Q: What does r2SCAN+rVV10 give for Cu2HgSnTe2Se2 (Fmm2)?
A: The bulk modulus B_0 is 56 GPa.

Task: estimate the r2SCAN+SOC result for the neutral point defect V_Ba (next to 4 Au and 3 Cu) in Ba2AuCu (Pmc2_1) (cell size N_atoms = 32).
Answer: DOS near E_F (about ±0.4 eV) 0.646 states/eV per atom

Q: What does HSE06 + spin-orbit coupling give for electrons in CuAlBr4 (P-42c)?
A: The Seebeck coefficient at 600 K and a carrier concentration of 1e+18 cm⁻³ is -440 μV/K, the Seebeck coefficient at 600 K and a carrier concentration of 1e+19 cm⁻³ is -247 μV/K and the Seebeck coefficient at 600 K and a carrier concentration of 1e+20 cm⁻³ is -90 μV/K.

Q: What does r2SCAN meta-GGA give for Sc3NiRh2Sn3 (P-62m)?
A: The reflectance (λ = 450 nm) is 48 %, the reflectance (λ = 550 nm) is 47 %, the reflectance (λ = 633 nm) is 51 % and the reflectance (λ = 650 nm) is 50 %.

Q: What does HSE06 hybrid DFT give for the Si_Hf-N_i associate in baddeleyite-type hafnia (remark: the host may rearrange around Si_Hf–N_i(-3))?
A: The metastable (2-/3-) CTL above the VBM is 2.33 eV and the metastable (2-/3-) CTL below the CBM is 3.36 eV.

Q: What does r2SCAN meta-GGA give for TaC on top of α-Ga2O3 (0001)?
A: The interface energy is -0.93 J/m².

Q: What does r2SCAN+D3(BJ) give for kesterite CZTSe (under +1.5% shear between [110] and [001])?
A: The strain energy per atom is 0.605 meV atom⁻¹ and the shear stress is 0.569 GPa.

Task: estimate the r2SCAN meta-GGA result for Li4Au2CdAl (P-4m2).
Answer: DOS at the Fermi level 0.30 per eV per atom